Compound; Method; Remark; Result
HfZr on HfO₂; r²SCAN with HSE06 band edges; "a learned potential made the glass; doubtful"; p-type barrier height 4.352 eV
PtTi on SiO₂; r²SCAN with HSE06 band edges; "a learned potential made the glass; doubtful"; p-type barrier height 5.221 eV
Al₀.₆Zr₀.₄O₁.₄₆N₀.₁₆–GaN interface; r²SCAN with hybrid band edges; a learned potential made the glass; valence band offset of the semiconductor with respect to the insulator 0.678 eV
Pt₃Hf on Al₂O₃; r²SCAN with HSE06 band edges; "a learned potential made the glass; doubtful"; p-type barrier height 3.479 eV
AlCo on HfO₂; r²SCAN with HSE06 band edges; "a learned potential made the glass; doubtful"; p-type barrier height 4.121 eV
crystalline HfWC2 on amorphous ZrO2 with 2 O/nm² between them; r²SCAN with HSE06 band edges; "a learned potential made the glass; doubtful"; p-type barrier height 3.36 eV
Re₃W on SiO₂; r²SCAN with HSE06 band edges; "a learned potential made the glass; doubtful"; p-type barrier height 5.065 eV
Ir₃Zr on SiO₂; r²SCAN with HSE06 band edges; "a learned potential made the glass; doubtful"; p-type barrier height 4.91 eV
crystalline MoTi on Al₂O₃, interfacial oxygen 2 nm⁻²; r²SCAN with HSE06 band edges; "a learned potential made the glass; doubtful"; p-type barrier height 4.101 eV
Nb₃Be on Al₂O₃; r²SCAN with HSE06 band edges; "a learned potential made the glass; doubtful"; p-type barrier height 4.503 eV
AlTc on amorphous HfO2; r²SCAN with HSE06 band edges; "a learned potential made the glass; doubtful"; p-type barrier height 4.15 eV
crystalline HfW on ZrO₂; r²SCAN with HSE06 band edges; "a learned potential made the glass; doubtful"; p-type barrier height 4.257 eV
Sr on HfO₂; r²SCAN with HSE06 band edges; "a learned potential made the glass; doubtful"; p-type barrier height 4.67 eV
Mo3Ti on amorphous Al2O3; r²SCAN with HSE06 band edges; "a learned potential made the glass; doubtful"; p-type barrier height 4.468 eV